We ran r²SCAN on RbV2SbO8 in C2/m and found that its electron effective mass m* is 2.70 m_0.
We ran r²SCAN on SrCuGaF6 in No. 5 and found that its electron effective mass m* is 0.64 m_0.
We ran r2SCAN+U on LaCeMo2O8 in No. 82 and found that its electron effective mass m* is 3.30 m_0.
When Sr4PbSe5 in No. 139 is calculated with LAK, the electron effective mass m* is 0.23 m_0.